{"compound": "La0.5Ta0.5O1.22N0.52–3C-SiC interface", "method": "r2SCAN with hybrid band edges", "remark": "a learned potential made the glass; this method failed its lab check", "CBO (barrier for electrons) [eV]": 1.089, "VBO (barrier for holes) [eV]": 0.935}
{"compound": "TaV4Fe5", "space_group": "#123", "method": "r2SCAN", "Ta 5d projected DOS at the Fermi level (states/eV per Ta atom)": 0.71, "V 3d projected DOS at the Fermi level (states/eV per V atom)": 0.76, "Fe 3d projected DOS at the Fermi level (states/eV per Fe atom)": 0.56}
{"compound": "La3MoO7", "space_group": "Cmcm", "system": "(110) surface, ending in half a plane of O over 3 O, from the bulk band edges", "method": "r2SCAN+U", "surface ionization potential (IP) [eV]": 4.69}
{"compound": "SrYAu2Ge2", "space_group": "#164", "method": "r2SCAN", "Vzz at the Sr nucleus [×10²¹ V/m²]": -1.67, "electric field gradient asymmetry η at the strontium nucleus": 0.00, "modulus of the strontium nuclear quadrupole coupling e²Qq/h [MHz]": 12.3, "highest NQR transition frequency for Sr [MHz]": 2.06, "Vzz at the Y nucleus [×10²¹ V/m²]": 0.62, "electric field gradient asymmetry η at the yttrium nucleus": 0.00}
{"compound": "CsAuTe", "space_group": "#51", "method": "HSE06 + SOC", "intrinsic Seebeck coefficient along the a axis at 900 K [μV K⁻¹]": -647, "undoped b-axis Seebeck coefficient at 900 K [μV K⁻¹]": -122, "Seebeck tensor component Scc at 900 K without doping [μV K⁻¹]": -716}
{"compound": "Mo2SSeTe2", "space_group": "#160", "method": "r2SCAN+D3(BJ)", "calculated Eg^dir [eV]": 1.021}
{"compound": "Ni2Pt9Au", "space_group": "P4/mmm", "method": "r2SCAN", "N(EF) with SOC [per eV per atom]": 1.23}
{"compound": "monosodium phosphoramidate", "space_group": "#173", "system": "C substituting for N (C_N)", "method": "HSE06", "(−/+) defect level above the top of the valence band [eV]": 1.86, "(−/+) defect level below the bottom of the conduction band [eV]": 5.20}
{"compound": "LaAgGa", "space_group": "Pmma", "method": "r2SCAN", "calculated VBM–CBM gap [eV]": 0.00}
{"compound": "spinel cadmium thioaluminate", "method": "HSE06", "ΔHf [eV atom⁻¹]": -1.10}
{"compound": "Na2Ag2USe4", "space_group": "#12", "method": "r2SCAN shifted to the HSE06 gap", "na(589 nm)": 2.45, "refractive index along c* at a wavelength of 589 nm": 2.72, "refractive index nb at 589 nm": 2.75}
{"compound": "tricalcium silicate", "space_group": "#186", "system": "valence-band holes", "method": "r2SCAN + SOC", "maximum PF/τ at 300 K [×10¹⁰ W/(m K² s)]": 20, "maximum PF/τ at 600 K [×10¹⁰ W/(m K² s)]": 28, "maximum PF/τ at 900 K [×10¹⁰ W/(m K² s)]": 33}